Simulation summary

[r²SCAN] rhombohedral Co4GaGe3 (10-11) (R3), CoGe termination above Ge and, on the other side, Co termination above Ga: average surface energy = 1.44 J m⁻², average tensile surface stress (τ11 + τ22)/2 = 3.2 N/m
[r²SCAN+rVV10] BaAu2GeSe4 (I222), (011) surface, ending in half a plane of Ba over Se: average surface energy = 0.47 J m⁻², average tensile surface stress (τ11 + τ22)/2 = 0.3 N/m
[r²SCAN] Ti4CoBi2 (I4/mcm), (110) surface, ending in 2 Ti over Bi and, on the other side, ending in 2 Bi over 2 Ti: average surface energy = 0.94 J m⁻², average tensile surface stress (τ11 + τ22)/2 = 0.8 N/m
[r²SCAN] monoclinic ZrCu (110) (Cm), Cu termination above Zr and Zr and, on the other side, Zr termination above Cu and Zr: average surface energy = 1.73 J m⁻², average tensile surface stress (τ11 + τ22)/2 = 0.9 N/m
[r²SCAN] monoclinic Hg2Ge2AsP3 (20-1) (C2), a half layer of P termination above Hg: average surface energy = 0.64 J m⁻², average tensile surface stress (τ11 + τ22)/2 = 1.5 N/m
[r²SCAN] rhombohedral Hf2RhAl3 (0001) (R-3m), 3 Al termination above Hf and, on the other side, Hf termination above Rh: average surface energy = 2.15 J m⁻², average tensile surface stress (τ11 + τ22)/2 = 2.3 N/m
[r²SCAN] orthorhombic HfNb2C2 (001) (Immm), C termination above Nb and, on the other side, Hf termination above C: average surface energy = 2.93 J m⁻², average tensile surface stress (τ11 + τ22)/2 = 0.0 N/m
[r²SCAN] β-pyrochlore RbOs2O6 (210), O termination above RbO2, O and Os2O2 and, on the other side, Os2O2 termination above O: average surface energy = 0.84 J m⁻², average tensile surface stress (τ11 + τ22)/2 = 0.0 N/m
[r²SCAN] rhombohedral Zr5C4O (0001) (R-3m), Zr termination above C and, on the other side, O termination above Zr: average surface energy = 1.58 J m⁻², average tensile surface stress (τ11 + τ22)/2 = -0.2 N/m
[r²SCAN] Gd5Y3O12 (I212121), (101) surface, ending in YO3 over 2 Gd and, on the other side, ending in GdO2 over O: average surface energy = 1.27 J m⁻², filled surface-state position with respect to the VB maximum = 0.30 eV, depth of empty surface states below the conduction band minimum = 0.51 eV, average tensile surface stress (τ11 + τ22)/2 = 0.2 N/m
[r²SCAN] ZrCr2 (Cmcm), (001) surface, ending in 3 Cr over Zr and, on the other side, ending in Zr over Cr: average surface energy = 2.01 J m⁻², average tensile surface stress (τ11 + τ22)/2 = -0.6 N/m
[r²SCAN] monoclinic Cu2CdSiTeS3 (111) (Cm), S termination above Si and, on the other side, Cu termination above S: average surface energy = 0.40 J m⁻², average tensile surface stress (τ11 + τ22)/2 = 0.1 N/m